r²SCAN predicts that AlSe (space group Fm-3m) has a calculated energy gap of 0.0 eV. r²SCAN predicts that orthorhombic NH$_{4}$ZrSnF$_{7}$ (space group Pmna) has a calculated energy gap of 4.3 eV. HSE predicts that orthorhombic Ag$_{2}$OF (space group Imma) has a calculated energy gap of 1.0 eV. HSE gives Mn2MoSe4 (space group P1) a calculated energy gap of 0.1 eV. HSE gives rhombohedral MgFeTi(PO$_{4}$)$_{3}$ (space group R3c) a calculated energy gap of 4.1 eV. HSE predicts that triclinic C$_{5}$H$_{15}$B$_{10}$IO$_{2}$ (space group P$\bar{1}$) has a calculated energy gap of 5.0 eV. HSE gives C14H12ClIN2O3 (space group P-1) a calculated energy gap of 4.0 eV.